compound	space group	method	result
Pd2Au8Sn	C2/m, No. 12	r2SCAN	plasma frequency 6.11 eV; rms Fermi velocity 8.57 ×10⁵ m/s; resistivity times mean free path 11.7 ×10⁻¹⁶ Ω m²; lowest plasma frequency 5.85 eV; highest plasma frequency 6.30 eV; resistivity times mean free path along best axis 11.2 ×10⁻¹⁶ Ω m²
CoNiGa2	Cmcm	r2SCAN	plasma frequency 6.13 eV; rms Fermi velocity 8.54 ×10⁵ m/s; resistivity times mean free path 11.8 ×10⁻¹⁶ Ω m²; lowest plasma frequency 6.07 eV; highest plasma frequency 6.20 eV; resistivity times mean free path along best axis 11.5 ×10⁻¹⁶ Ω m²
Ti3SnO	Cmcm, No. 63	r2SCAN	plasma frequency 3.22 eV; rms Fermi velocity 2.90 ×10⁵ m/s; resistivity times mean free path 14.5 ×10⁻¹⁶ Ω m²; lowest plasma frequency 2.47 eV; highest plasma frequency 3.80 eV; resistivity times mean free path along best axis 10.9 ×10⁻¹⁶ Ω m²
Ta4Cr3	P6/mmm, No. 191	r2SCAN	plasma frequency 3.75 eV; rms Fermi velocity 3.35 ×10⁵ m/s; resistivity times mean free path 13.4 ×10⁻¹⁶ Ω m²; lowest plasma frequency 3.69 eV; highest plasma frequency 3.87 eV; resistivity times mean free path along best axis 11.8 ×10⁻¹⁶ Ω m²
Ta5NbRu6	Immm	r2SCAN	plasma frequency 3.72 eV; rms Fermi velocity 3.65 ×10⁵ m/s; resistivity times mean free path 14.5 ×10⁻¹⁶ Ω m²; lowest plasma frequency 3.22 eV; highest plasma frequency 4.32 eV; resistivity times mean free path along best axis 11.8 ×10⁻¹⁶ Ω m²
Y3CuGa3Sn2	P-62m, No. 189	r2SCAN	plasma frequency 3.74 eV; rms Fermi velocity 5.89 ×10⁵ m/s; resistivity times mean free path 21.3 ×10⁻¹⁶ Ω m²; lowest plasma frequency 3.70 eV; highest plasma frequency 3.77 eV; resistivity times mean free path along best axis 21.0 ×10⁻¹⁶ Ω m²
Ti3AsN	Cmcm	r2SCAN	plasma frequency 2.77 eV; rms Fermi velocity 2.97 ×10⁵ m/s; resistivity times mean free path 20.8 ×10⁻¹⁶ Ω m²; lowest plasma frequency 2.18 eV; highest plasma frequency 3.18 eV; resistivity times mean free path along best axis 16.4 ×10⁻¹⁶ Ω m²
NbRuB	P-62m	r2SCAN	plasma frequency 3.95 eV; rms Fermi velocity 3.65 ×10⁵ m/s; resistivity times mean free path 12.1 ×10⁻¹⁶ Ω m²; lowest plasma frequency 2.26 eV; highest plasma frequency 6.05 eV; resistivity times mean free path along best axis 5.35 ×10⁻¹⁶ Ω m²
Hf3Zr2Ge4	P2_1/c, No. 14	r2SCAN	plasma frequency 2.69 eV; rms Fermi velocity 3.07 ×10⁵ m/s; resistivity times mean free path 22.5 ×10⁻¹⁶ Ω m²; lowest plasma frequency 2.26 eV; highest plasma frequency 2.97 eV; resistivity times mean free path along best axis 19.1 ×10⁻¹⁶ Ω m²
Pd6AuSb2	C2/m, No. 12	r2SCAN	plasma frequency 4.83 eV; rms Fermi velocity 5.91 ×10⁵ m/s; resistivity times mean free path 13.3 ×10⁻¹⁶ Ω m²; lowest plasma frequency 3.66 eV; highest plasma frequency 5.67 eV; resistivity times mean free path along best axis 9.92 ×10⁻¹⁶ Ω m²
SrPt3In2	P6/mmm, No. 191	r2SCAN	plasma frequency 5.42 eV; rms Fermi velocity 9.26 ×10⁵ m/s; resistivity times mean free path 16.6 ×10⁻¹⁶ Ω m²; lowest plasma frequency 3.22 eV; highest plasma frequency 8.20 eV; resistivity times mean free path along best axis 7.99 ×10⁻¹⁶ Ω m²
CaLaPd4In2	P-6m2, No. 187	r2SCAN	plasma frequency 4.90 eV; rms Fermi velocity 6.44 ×10⁵ m/s; resistivity times mean free path 13.8 ×10⁻¹⁶ Ω m²; lowest plasma frequency 3.90 eV; highest plasma frequency 5.34 eV; resistivity times mean free path along best axis 11.8 ×10⁻¹⁶ Ω m²
VRu2Zn	Cmcm, No. 63	r2SCAN	plasma frequency 3.59 eV; rms Fermi velocity 2.99 ×10⁵ m/s; resistivity times mean free path 12.7 ×10⁻¹⁶ Ω m²; lowest plasma frequency 3.22 eV; highest plasma frequency 3.95 eV; resistivity times mean free path along best axis 10.3 ×10⁻¹⁶ Ω m²
La2Ni4InGe3	P-4m2, No. 115	r2SCAN	plasma frequency 4.06 eV; rms Fermi velocity 4.03 ×10⁵ m/s; resistivity times mean free path 13.3 ×10⁻¹⁶ Ω m²; lowest plasma frequency 3.25 eV; highest plasma frequency 4.40 eV; resistivity times mean free path along best axis 10.8 ×10⁻¹⁶ Ω m²
La2Cu4GaSn3	P-4m2	r2SCAN	plasma frequency 4.70 eV; rms Fermi velocity 6.82 ×10⁵ m/s; resistivity times mean free path 15.9 ×10⁻¹⁶ Ω m²; lowest plasma frequency 3.79 eV; highest plasma frequency 5.10 eV; resistivity times mean free path along best axis 13.7 ×10⁻¹⁶ Ω m²
TbB12	Fm-3m, No. 225	r2SCAN	plasma frequency 5.36 eV; rms Fermi velocity 10.9 ×10⁵ m/s; resistivity times mean free path 18.6 ×10⁻¹⁶ Ω m²
Zr3Cu4Ga2	C2/m	r2SCAN	plasma frequency 3.09 eV; rms Fermi velocity 3.15 ×10⁵ m/s; resistivity times mean free path 17.5 ×10⁻¹⁶ Ω m²; lowest plasma frequency 2.58 eV; highest plasma frequency 3.51 eV; resistivity times mean free path along best axis 13.7 ×10⁻¹⁶ Ω m²
Ca2CrAl3	P63/mmc	r2SCAN	plasma frequency 4.14 eV; rms Fermi velocity 6.05 ×10⁵ m/s; resistivity times mean free path 18.2 ×10⁻¹⁶ Ω m²; lowest plasma frequency 0.93 eV; highest plasma frequency 5.02 eV; resistivity times mean free path along best axis 12.5 ×10⁻¹⁶ Ω m²
Mn2IrGe	P4/mmm	r2SCAN	plasma frequency 3.04 eV; rms Fermi velocity 3.76 ×10⁵ m/s; resistivity times mean free path 21.9 ×10⁻¹⁶ Ω m²; lowest plasma frequency 3.02 eV; highest plasma frequency 3.06 eV; resistivity times mean free path along best axis 18.4 ×10⁻¹⁶ Ω m²
Bi12GaO20	I23	r2SCAN	plasma frequency 1.05 eV; rms Fermi velocity 1.29 ×10⁵ m/s; resistivity times mean free path 60.3 ×10⁻¹⁶ Ω m²
HfV2Fe9	R-3m, No. 166	r2SCAN	plasma frequency 2.72 eV; rms Fermi velocity 2.90 ×10⁵ m/s; resistivity times mean free path 23.3 ×10⁻¹⁶ Ω m²; lowest plasma frequency 2.71 eV; highest plasma frequency 2.74 eV; resistivity times mean free path along best axis 21.8 ×10⁻¹⁶ Ω m²
Ti3Pt4Zn2	C2/m, No. 12	r2SCAN	plasma frequency 2.94 eV; rms Fermi velocity 2.68 ×10⁵ m/s; resistivity times mean free path 16.2 ×10⁻¹⁶ Ω m²; lowest plasma frequency 2.51 eV; highest plasma frequency 3.16 eV; resistivity times mean free path along best axis 13.4 ×10⁻¹⁶ Ω m²
FePd6Bi	Fm-3m, No. 225	r2SCAN	plasma frequency 1.81 eV; rms Fermi velocity 3.55 ×10⁵ m/s; resistivity times mean free path 56.2 ×10⁻¹⁶ Ω m²
SrSc2MgAu4	R-3m, No. 166	r2SCAN	plasma frequency 3.29 eV; rms Fermi velocity 3.90 ×10⁵ m/s; resistivity times mean free path 18.7 ×10⁻¹⁶ Ω m²; lowest plasma frequency 3.15 eV; highest plasma frequency 3.35 eV; resistivity times mean free path along best axis 17.6 ×10⁻¹⁶ Ω m²
Sc4Ir2Cu3	P-3m1, No. 164	r2SCAN	plasma frequency 3.20 eV; rms Fermi velocity 3.56 ×10⁵ m/s; resistivity times mean free path 18.4 ×10⁻¹⁶ Ω m²; lowest plasma frequency 3.10 eV; highest plasma frequency 3.38 eV; resistivity times mean free path along best axis 17.4 ×10⁻¹⁶ Ω m²
LaNiRhGe2	I-4m2, No. 119	r2SCAN	plasma frequency 4.28 eV; rms Fermi velocity 4.98 ×10⁵ m/s; resistivity times mean free path 14.4 ×10⁻¹⁶ Ω m²; lowest plasma frequency 3.68 eV; highest plasma frequency 5.30 eV; resistivity times mean free path along best axis 10.3 ×10⁻¹⁶ Ω m²
Ba2Pd3As	Pmm2, No. 25	r2SCAN	plasma frequency 2.96 eV; rms Fermi velocity 4.41 ×10⁵ m/s; resistivity times mean free path 27.8 ×10⁻¹⁶ Ω m²; lowest plasma frequency 1.23 eV; highest plasma frequency 3.59 eV; resistivity times mean free path along best axis 19.4 ×10⁻¹⁶ Ω m²
Ba2AmMoO6	C2/m	r2SCAN+U	plasma frequency 0.41 eV; rms Fermi velocity 1.94 ×10⁵ m/s; resistivity times mean free path 617 ×10⁻¹⁶ Ω m²; lowest plasma frequency 0.01 eV; highest plasma frequency 0.53 eV; resistivity times mean free path along best axis 357 ×10⁻¹⁶ Ω m²
Ca3Au5	P-62m	r2SCAN	plasma frequency 4.88 eV; rms Fermi velocity 8.28 ×10⁵ m/s; resistivity times mean free path 17.9 ×10⁻¹⁶ Ω m²; lowest plasma frequency 4.64 eV; highest plasma frequency 5.00 eV; resistivity times mean free path along best axis 16.7 ×10⁻¹⁶ Ω m²
Ni8As	I4/mmm	r2SCAN	plasma frequency 4.31 eV; rms Fermi velocity 2.94 ×10⁵ m/s; resistivity times mean free path 8.88 ×10⁻¹⁶ Ω m²; lowest plasma frequency 4.28 eV; highest plasma frequency 4.36 eV; resistivity times mean free path along best axis 8.33 ×10⁻¹⁶ Ω m²
Ca3RuGa3	C2/m	r2SCAN	plasma frequency 2.51 eV; rms Fermi velocity 3.21 ×10⁵ m/s; resistivity times mean free path 26.9 ×10⁻¹⁶ Ω m²; lowest plasma frequency 1.28 eV; highest plasma frequency 3.44 eV; resistivity times mean free path along best axis 14.9 ×10⁻¹⁶ Ω m²
Mg2IrPt	P4/mmm	r2SCAN	plasma frequency 6.42 eV; rms Fermi velocity 9.21 ×10⁵ m/s; resistivity times mean free path 11.6 ×10⁻¹⁶ Ω m²; lowest plasma frequency 5.37 eV; highest plasma frequency 6.89 eV; resistivity times mean free path along best axis 10.4 ×10⁻¹⁶ Ω m²